[r2SCAN] LaZnIn₅ [No. 123]: DOS at the Fermi level = 0.37 per eV per atom
[r2SCAN+rVV10] Cs₂Ce₃S₆ [No. 12]: DOS at the Fermi level = 1.26 per eV per atom
[r2SCAN] Sc₂Mg₂InGa [No. 187]: DOS at the Fermi level = 0.62 per eV per atom
[r2SCAN] SrMg7Al5 [Imm2]: DOS at the Fermi level = 0.37 per eV per atom